Simulation summary

With r2SCAN meta-GGA, we obtain for orthorhombic Mg5Pd6Au (Immm) a theoretical E_gap with SO coupling of 0.00 eV.